DFT results

1. tetragonal AgAl₂Se₄ (space group No. 82): r²SCAN+rVV10 resistivity times mean free path along worst axis 84.4 ×10⁻¹⁶ Ω m², spin polarisation of current -56 %
2. tetragonal FeNiP (space group No. 129): r2SCAN resistivity times mean free path along worst axis 35.9 ×10⁻¹⁶ Ω m²
3. tetragonal ordered SnAs₀.₈P₀.₂ (space group No. 139): r2SCAN resistivity times mean free path along worst axis 11.5 ×10⁻¹⁶ Ω m²
4. tetragonal Ag₂LaSb₄Y (space group No. 99): r²SCAN+rVV10 resistivity times mean free path along worst axis 130 ×10⁻¹⁶ Ω m²
5. orthorhombic Ir₆Ti₅Zr (space group No. 71): r2SCAN resistivity times mean free path along worst axis 21.4 ×10⁻¹⁶ Ω m²
6. tetragonal Ga₂GeLa (space group No. 123): r2SCAN resistivity times mean free path along worst axis 11.1 ×10⁻¹⁶ Ω m²
7. Pt2TeSe (space group R3m): r²SCAN+rVV10 resistivity times mean free path along worst axis 16.9 ×10⁻¹⁶ Ω m²
8. orthorhombic BaPtZn₃ (space group No. 63): r2SCAN resistivity times mean free path along worst axis 40.2 ×10⁻¹⁶ Ω m²
9. hexagonal Ge₂LaRh₃ (space group No. 191): r2SCAN resistivity times mean free path along worst axis 44.6 ×10⁻¹⁶ Ω m²
10. orthorhombic CrIn₂S₄ (space group No. 74): r2SCAN resistivity times mean free path along worst axis 567 ×10⁻¹⁶ Ω m²
11. tetragonal Al₂InPd₅ (space group No. 139): r2SCAN resistivity times mean free path along worst axis 12.5 ×10⁻¹⁶ Ω m²
12. monoclinic AsSe₂Sn₃ (space group No. 15): r²SCAN+rVV10 resistivity times mean free path along worst axis 20.8 ×10⁻¹⁶ Ω m²